{"formula": "CTi₂", "sg": "P3̄m1", "xc": "r2SCAN+SOC", "calculated band gap Eg [eV]": 0.00}
{"formula": "InIr deposited on amorphous HfO₂", "xc": "r²SCAN", "remark": "a learned potential made the glass", "work function Φ of the detached electrode [eV]": 4.09, "work of separation W_sep without relaxation [J m-2]": 0.814}
{"formula": "pyrochlore-type La₂Zr₂O₇(110)/rhombohedral Ca₂AsI(0001) junction", "xc": "r2SCAN+rVV10 with HSE06 band edges", "valence band discontinuity ΔEv (positive if higher in La₂Zr₂O₇) [eV]": -1.48, "conduction band discontinuity ΔEc (positive if higher in La₂Zr₂O₇) [eV]": 1.97}
{"formula": "Hf₂FeZn intermetallic", "sg": "P4/mmm", "xc": "r²SCAN", "magnitude of the Hf spin magnetic moment with spin-orbit coupling [Bohr magnetons]": 0.34, "magnitude of the Fe spin magnetic moment with spin-orbit coupling [Bohr magnetons]": 1.77, "net spin moment μS from a spin-orbit calculation [μB per formula unit]": 0.36}